Calculated properties

orthorhombic LaTaO₄, Ta-on-La antisite (Ta_La), defect formation energy minimized over growth conditions
functional: r2SCAN with HSE06 band edges
remark: The perfect crystal gains by a distortion that a defect or a carrier set off in another calculation, so it is probably unstable at 0 K, and these numbers are for the undistorted form
formation energy with Fermi level in mid gap: -2.10 eV

ordered W₀.₅Mo₀.₅Se₂ (space group Cmm2), interstitial H (Hᵢ), defect formation energy minimized over growth conditions
functional: r2SCAN+rVV10 with HSE06 band edges
remark: further charges may be stable
formation energy with Fermi level in mid gap: 1.59 eV

Mg6ZrO8 (space group Fm-3m), Al on Zr's site, in the growth that favours it most
functional: r2SCAN with HSE06 band edges
remark: further charges may be stable; The perfect crystal gains by a distortion that a defect or a carrier set off in another calculation, so it is probably unstable at 0 K, and these numbers are for the undistorted form; Its formation energy is below zero at every Fermi level, so either the crystal takes up this defect in bulk, or a competing phase that would limit it isn't listed
formation energy with Fermi level in mid gap: -1.98 eV

ordered In₀.₅Al₀.₅Sb (space group R3m), C incorporated on the Sb sublattice (C_Sb), 3a site (0, 0, 0.62), most favorable growth conditions for the defect
functional: r2SCAN+rVV10 with HSE06 band edges
formation energy with Fermi level in mid gap: 1.96 eV

BaSi2O5 (space group C2/c), K on Ba's site, site 8f at 0.16 0.45 0.44, in the growth that favours it most
functional: r2SCAN with HSE06 band edges
remark: further charges may be stable
formation energy with Fermi level in mid gap: 0.00 eV

Mg₆SnO₈ (space group Fm3̄m), native Mg interstitial (Mgᵢ), defect formation energy minimized over growth conditions
functional: r2SCAN with HSE06 band edges
remark: further charges may be stable; The perfect crystal gains by a distortion that a defect or a carrier set off in another calculation, so it is probably unstable at 0 K, and these numbers are for the undistorted form
formation energy with Fermi level in mid gap: -0.98 eV

Ca₅Al₂Sb₆ (space group Pbam), O incorporated on the Sb sublattice (O_Sb), Wyckoff site 4h, x = 0.02, y = 0.4, z = 0.5, growth conditions giving the lowest defect formation energy
functional: r2SCAN+rVV10 with HSE06 band edges
remark: further charges may be stable
formation energy with Fermi level in mid gap: 1.33 eV

YVO₄ (space group I4₁/amd), native Y interstitial (Yᵢ), defect formation energy minimized over growth conditions
functional: r2SCAN with HSE06 band edges
remark: further charges may be stable
formation energy with Fermi level in mid gap: 0.91 eV

Ca6Sb2AsP (space group P21/c), Sb on As's site, in the growth that favours it most
functional: r2SCAN+rVV10 with HSE06 band edges
formation energy with Fermi level in mid gap: 0.64 eV

CdSnSbP (space group Cc), Sn-on-Cd antisite (Sn_Cd), defect formation energy minimized over growth conditions
functional: r2SCAN+rVV10 with HSE06 band edges
remark: further charges may be stable
formation energy with Fermi level in mid gap: 0.69 eV

Na₂CuH₃ (space group Cmce), native Cu interstitial (Cuᵢ), at the chemical potentials of the host's decomposition phases
functional: r2SCAN with HSE06 band edges
formation energy with Fermi level in mid gap: 1.91 eV

Al2SiTe (space group I-42d), F on Te's site, in the growth that favours it most
functional: r2SCAN+rVV10 with HSE06 band edges
remark: further charges may be stable
formation energy with Fermi level in mid gap: 2.82 eV

ordered Cd₀.₅Zn₀.₅Se (space group P3m1), Al incorporated on the Zn sublattice (Al_Zn), defect formation energy minimized over growth conditions
functional: r2SCAN+rVV10 with HSE06 band edges
formation energy with Fermi level in mid gap: -0.29 eV

C₁₀H₆N₂O₄ (space group P1̄), F incorporated on the O sublattice (F_O), Wyckoff 2i, x = 0.29, y = 0.43, z = 0.92, at equilibrium with the decomposition phases
functional: r2SCAN+rVV10 with HSE06 band edges
remark: further charges may be stable
formation energy with Fermi level in mid gap: 1.01 eV

Mg₂ZnS₃ (space group Cc), Li incorporated on the Mg sublattice (Li_Mg), 4a site (0, 0.08, 0), most favorable growth conditions for the defect
functional: r2SCAN with HSE06 band edges
formation energy with Fermi level in mid gap: 0.08 eV

Hf3ZrO8 (space group P-1), Hf on Zr's site, in the growth that favours it most
functional: r2SCAN with HSE06 band edges
remark: further charges may be stable; Its formation energy is below zero at every Fermi level, so either the crystal takes up this defect in bulk, or a competing phase that would limit it isn't listed
formation energy with Fermi level in mid gap: -0.19 eV

BaLa2PtO5 (space group P4/mbm), interstitial O, in the growth that favours it most
functional: r2SCAN with HSE06 band edges
remark: further charges may be stable
formation energy with Fermi level in mid gap: 1.01 eV

antiperovskite Mg₃BiN, native Bi interstitial (Biᵢ), defect formation energy minimized over growth conditions
functional: r2SCAN with HSE06 band edges
remark: further charges may be stable
formation energy with Fermi level in mid gap: 7.20 eV

zinc-blende MgSe (space group F-43m), Cu on Mg's site, in the growth that favours it most
functional: r2SCAN+rVV10 with HSE06 band edges
formation energy with Fermi level in mid gap: 0.77 eV

Sr2TaN3 (space group Cmc21), C on N's site, site 4a at 0 0.39 0.13, in the growth that favours it most
functional: r2SCAN with HSE06 band edges
formation energy with Fermi level in mid gap: 1.59 eV

In₂AlAs₃ (space group I4̄m2), Sn incorporated on the In sublattice (Sn_In), defect formation energy minimized over growth conditions
functional: r2SCAN+rVV10 with HSE06 band edges
formation energy with Fermi level in mid gap: 0.00 eV

CuZn₂AlS₄ (space group I4̄2m), Zn-on-Cu antisite (Zn_Cu), defect formation energy minimized over growth conditions
functional: r2SCAN with HSE06 band edges
remark: further charges may be stable
formation energy with Fermi level in mid gap: 0.41 eV

Bi₂GeTe₄ (space group R3̄m), vacant Te site (Va_Te), growth environment most conducive to this defect, lattice site 6c (0, 0, 0.13)
functional: r2SCAN+rVV10 with HSE06 band edges
remark: further charges may be stable
formation energy with Fermi level in mid gap: 1.50 eV

beta-Y₂Si₂O₇ (space group C2/m), P incorporated on the Si sublattice (P_Si), defect formation energy minimized over growth conditions
functional: r2SCAN with HSE06 band edges
formation energy with Fermi level in mid gap: 0.15 eV

ordered Mg₀.₅Zn₀.₅O (space group Pmc2₁), native O interstitial (Oᵢ), defect formation energy minimized over growth conditions
functional: r2SCAN with HSE06 band edges
remark: further charges may be stable
formation energy with Fermi level in mid gap: 2.47 eV

MgSn₂O₃ (space group Pnma), interstitial H (Hᵢ), defect formation energy minimized over growth conditions
functional: r2SCAN with HSE06 band edges
formation energy with Fermi level in mid gap: 1.39 eV

SbSe2 (space group C2/m), N on Se's site, site 4i at 0.35 0 0.4, in the growth that favours it most
functional: r2SCAN+rVV10 with HSE06 band edges
remark: further charges may be stable
formation energy with Fermi level in mid gap: 2.90 eV

cooperite (PtS), O incorporated on the S sublattice (O_S), defect formation energy minimized over growth conditions
functional: r2SCAN with HSE06 band edges
formation energy with Fermi level in mid gap: 0.77 eV

LiMg4Os2H13 (space group P63/mmc), Mg vacancy, site 4e at 0 0 0.15, in equilibrium with the phases into which the crystal would decompose
functional: r2SCAN with HSE06 band edges
remark: further charges may be stable
formation energy with Fermi level in mid gap: 2.56 eV

Ag2GeS3 (space group Cmc21), Ge on S's site, site 4a at 0 0.36 0.83, in the growth that favours it most
functional: r2SCAN with HSE06 band edges
formation energy with Fermi level in mid gap: 1.14 eV

tetragonal Cu₂CdGeSe₄, F incorporated on the Se sublattice (F_Se), defect formation energy minimized over growth conditions
functional: r2SCAN with HSE06 band edges
remark: further charges may be stable
formation energy with Fermi level in mid gap: 1.21 eV

LiAuF₄ (space group C2/c), S incorporated on the F sublattice (S_F), Wyckoff position 8f (0.11, 0.1, 0.68), at the chemical potential limit most favorable to the defect
functional: r2SCAN with HSE06 band edges
formation energy with Fermi level in mid gap: 5.27 eV